Crystal, Symmetry, Functional, Average volume per atom [Å3/atom]
La2SnSi2, P4/mbm, r2SCAN+rVV10, 25.4
MnSnI4, C2/m, r2SCAN+U+rVV10, 37.6
PdAu5Ni4, Cmmm, PET-OMat-S (machine-learned potential), 14.8
SrRhAs, P213, SevenNet-0 (machine-learned potential), 23.6